Ga₂Cu₃CaSb₂O₁₂ [Pn-3] by r2SCAN meta-GGA => Cu atomic magnetic moment μ(Cu) 0.68 Bohr magnetons, O atomic magnetic moment μ(O) 0.08 Bohr magnetons
Cr₂N [P-31m], (11-21)-oriented surface, outermost layer 3 Cr, subsurface 2 N and, on the other side, outermost layer N, subsurface 3 Cr by r2SCAN meta-GGA => average surface energy 1.75 J m⁻², azimuthally averaged mean surface stress (tensile > 0) 0.2 N/m
GeC2N2S2 [P-1] by rVV10 => calculated smallest valence-to-conduction band gap at the same k-point 2.132 eV
Ga8SbAs7 [F-43m] by HSE06 + spin-orbit coupling => Seebeck coefficient α at 600 K without doping -472 uV/K, Seebeck coefficient α at 900 K without doping -306 uV/K
IrNb₂Ta [Ama2] by r2SCAN meta-GGA => real dielectric function ε1(633 nm) -1.5, Im(ε) at 633 nm 39
Al₁₀ZnO₁₆ [R3m], hole carriers by r2SCAN + spin-orbit coupling (remark: The holes are so heavy that they may hop rather than move in bands, which the calculation assumes) => highest power factor normalised by the relaxation time at room temperature 9.6 ×10¹⁰ W/(m K² s), highest power factor normalised by the relaxation time at 600 K 9.8 ×10¹⁰ W/(m K² s), highest power factor normalised by the relaxation time at 900 K 12 ×10¹⁰ W/(m K² s)
KLiMnSe2 [I-4m2] by r2SCAN shifted to the HSE06 gap => RI at 589 nm (polarization ⊥ c) 2.29, refractive index at 589 nm for light polarized along c 2.17
SnMg₂N [R-3m] by r2SCAN meta-GGA => reflectivity for light of wavelength 450 nm 61 %, reflectivity for light of wavelength 550 nm 58 %, reflectivity for light of wavelength 633 nm 63 %, reflectivity for light of wavelength 650 nm 63 %
L12 Ni3Sn [Pm-3m], -0.8% uniaxial strain along [001] by HSE06 hybrid DFT => lowest q = 0 optical phonon frequency ν_opt (minus sign if imaginary) 143.3 cm⁻¹
Pb₂Zr₅C₃ [R-3m] by r2SCAN meta-GGA => G-modulus 90 GPa, modulus of elasticity in tension 221 GPa
L12 Pt₃Cr [Pm-3m] by r2SCAN meta-GGA => total magnetic moment per atom 0.00 Bohr magnetons per atom [experiment: saturation moment per atom 0.545 μB (Cu3Au type, 0 K, ordered state)]
melilite-type Be₂LiNa₂F₇ by r2SCAN+rVV10 => total magnetic moment per atom 0.00 Bohr magnetons per atom
CoMgCsH₆ [P312] by r2SCAN meta-GGA => conduction-band density-of-states effective mass 2.7 mₑ, Nc at room temperature 1.1e+20 per cm³, spacing of the two lowest CBs 1.10 eV, hole effective mass mp* 41 mₑ, mdh* 28 mₑ, effective density of states at the valence band edge at room temperature 3.7e+21 per cm³
L12 Ag₃Mg by r2SCAN meta-GGA => silver 4d density of states at the Fermi energy per eV per silver atom 0.038
AuNi₂ [P-3m1], on the lattice of Rh2Au by GGA-PBEsol => C12 94.28 GPa, C13 46.29 GPa, C33 96.51 GPa, C44 22.20 GPa, highest spin magnetic moment among all atomic sites 0.706 Bohr magnetons, Hill-averaged Poisson ratio 0.331
Sc2IrSi2 [P4/mbm] by r2SCAN meta-GGA => wavelength of the dip in reflectivity 490 nm, reflectance at the dip 41 %